DFT results

r²SCAN run on Hf4Fe2In5 [No. 10] finished: elastic constant (C46) = 1.9 GPa
r²SCAN run on Mn3FeIr12 [No. 123] finished: elastic constant (C11) = 438 GPa, elastic constant (C12) = 222 GPa, elastic constant (C13) = 214 GPa, elastic constant (C33) = 439 GPa, elastic constant (C44) = 208 GPa, elastic constant (C66) = 219 GPa